Calculated properties

| Formula | Symmetry | Method | Result |
|---|---|---|---|
| intermetallic HfTi2Ga4 | Immm | DFT-HSE06 | unit cell volume 230.2 Å³; number of atoms in the cell 14; volume per atom 16.44 Å³ |
| Re6OsIr | Pmm2 | DFT-r2SCAN | volume of the conventional unit cell 115.9 Å³; number of atoms in the cell 8 |
| intermetallic W3Al4 | I4/mmm | DFT-r2SCAN | cell volume (Z = 2) 213.8 Å³ |
| Nd2CuGe2O8 | Cm | r2SCAN+U | conventional cell volume 668.7 Å³; number of atoms in the cell 52 |
| Hf2ZrNi4Ge2Si2 | Immm | DFT-r2SCAN | unit cell volume 314.9 Å³; number of atoms in the cell 22 |
| lithium iridium sulfide (LiIrS2) | P-3m1 | r2SCAN+D3(BJ) | unit cell volume 61.92 Å³; number of atoms in the cell 4 |
| intermetallic TiMo4 | Fmmm | WC | volume of the conventional unit cell (Z = 4) 310.6 Å³ |
| Ba2NiHg | R3m | DFT-HSE06 | volume of the unit cell (hexagonal axes) 473.6 Å³; number of formula units Z 3 |
| barium copper telluride (BaCu2Te2) | P-3m1 | DFT-HSE06 | volume of the unit cell (Z = 1) 138.2 Å³; volume per atom 27.64 Å³ |
| Fr2Pb2O3 | I213 | r2SCAN+rVV10 | unit cell volume 763.8 Å³; number of formula units Z 4; volume per atom 27.28 Å³ |
| tungsten molybdenum telluride (WMoTe4) | P-6m2 | rev-vdW-DF2 | cell volume 152.5 Å³; number of formula units Z 1; volume per atom 25.41 Å³ |
| niobium silicide (NbSi) | Cmcm | DFT-r2SCAN | unit-cell volume 122.8 Å³; number of formula units Z 4 |
| NbRuRhAl | P4mm | PET-OMat-S (machine-learned potential) | unit-cell volume (Z = 1) 59.53 Å³; volume per atom 14.88 Å³ |
| ScRh3 | Pm-3m | RPBE | cell volume 61.88 Å³; number of formula units Z 1 |
| scandium rhodium boride (ScRhB) | Cmcm | DFT-r2SCAN | unit cell volume (Z = 4) 156.8 Å³; volume per atom 13.07 Å³ |
| Li2SrAsH | Cmcm | SG4 | unit-cell volume (Z = 4) 334.7 Å³; volume per atom 16.73 Å³ |
| TiW4 | R-3m | DFT-r2SCAN | volume of the unit cell (hexagonal axes, 15 atoms) 237.3 Å³ |
| intermetallic BaLi2 | P6/mmm | DFT-r2SCAN | volume of the conventional unit cell 115.0 Å³; number of atoms in the cell 3 |
| intermetallic La2Ni2Al | Immm | MACE-MPA-0 (machine-learned potential) | cell volume 211.1 Å³; number of formula units Z 2 |
| WMo4As2Se8 | Imm2 | DFT-r2SCAN | unit cell volume (Z = 4) 1436 Å³ |
| CsSnSb | P63mc | DFT-PBEsol | volume of the unit cell 241.5 Å³; number of atoms in the cell 6; volume per atom 40.25 Å³ |
| TlAgMnCl4 | P21/m | r2SCAN+U+rVV10 | volume of the conventional unit cell 360.8 Å³; number of atoms in the cell 14 |
| intermetallic CaTiNi2 | P4/mmm | DFT-PBEsol | cell volume V (Z = 1) 63.60 Å³ |
| ordered In0.5Al0.5Sb | P3m1 | revTPSS | unit cell volume 128.5 Å³; number of atoms in the cell 4 |
| cobalt(III) fluoride | Pnma | r2SCAN+U | unit cell volume 197.3 Å³; number of formula units Z 4; volume per atom 12.33 Å³ |
| Cs2K2Zn4Sb3P | Cm | DFT-PBEsol | unit-cell volume 746.8 Å³; number of formula units Z 2 |
| beryllium zinc lead arsenide (BeZnPb2As4) | I-4 | DFT-r2SCAN | unit cell volume (16 atoms) 399.2 Å³ |
| barium calcium zirconium oxide (BaCaZr2O6) | P4/mmm | DFT-r2SCAN | volume of the conventional unit cell 143.8 Å³; number of formula units Z 1 |
| intermetallic TaRu | Cmmm | DFT (LDA) | unit cell volume (8 atoms) 121.2 Å³ |
| AlB7P8 | Pmm2 | r2SCAN+D3(BJ) | unit cell volume 270.7 Å³; number of atoms in the cell 16 |
| fcc copper | - | DFT-PBE | unit-cell volume 48.02 Å³; number of atoms in the cell 4 |
| intermetallic BaSr2Hg3 | P-3m1 | DFT-PBEsol | unit cell volume (Z = 1) 189.2 Å³ |